Computed values

CuSrGe3 (space group Fmm2) | r2SCAN | density of states within about 0.4 eV of the Fermi level 0.220 states/eV per atom
NbTiY2Si2 (space group P-4m2) | PET-OMat-S (machine-learned potential) | volume 21 Å³ per atom
Al11Rb3O18 (space group Cm) | r2SCAN+rVV10 (remark: with most of the surface rearranged) | share of the equilibrium shape on its main form of face 69 %
AuPdTi (space group I4mm) | PBEsol (remark: without LO-TO splitting) | highest zone-center phonon 218 cm⁻¹
Pt2Ni6Sb (space group P-1) | r2SCAN | resistivity times mean free path along worst axis 12.5 ×10⁻¹⁶ Ω m² | spin polarisation of current 36 %
Al3InAg4K8As8 (space group P-42m) | r2SCAN+rVV10 | formation energy -0.5 eV per atom
Ag2NaICl8 (space group P2/m) | HSE06 | calculated least direct gap 1.55 eV | calculated band gap with spin-orbit coupling 1.55 eV
YCl3·6H2O (space group P2/c) | r2SCAN+rVV10 | electron mass (at 14° from a) 0.47 m_e | electron mass (along b) 0.48 m_e | electron mass (at 14° from the normal to the ab plane) 0.58 m_e